Computed values

We ran r2SCAN+rVV10 on K1 Sb1 Te2 [Fdd2, No. 43] and found that its crystallographic density D_x is 4.68 g/cm^3, its energy above the convex hull of competing phases is 36 meV per atom and its atomisation energy per atom is 2.76 eV atom⁻¹.